First-principles data

ScFrO2 in Pna2_1
functional: r2SCAN meta-GGA
formation energy: -2.87 eV/atom

Eu(HF2)2 in Fddd
functional: r2SCAN meta-GGA
electron density-of-states effective mass: 0.34 m₀
300 K effective density of conduction-band states NC: 5.1e+18 per cm³
E(next same-spin CB) − E(lowest CB): 1.58 eV
exchange splitting between the conduction band minima of the two spin channels: 0.31 eV
spacing between the uppermost valence band and the next one of like spin: 0.00 eV

Sn11PdBa4O16 in Pm
functional: r2SCAN meta-GGA
net magnetization: 0.00 Bohr magnetons per atom

Sc2Ni2Rh4B in I4/mmm
functional: r2SCAN meta-GGA
real part ε1 of the complex permittivity for 633 nm light: 5.6
optical dielectric constant (imaginary part, 633 nm): 27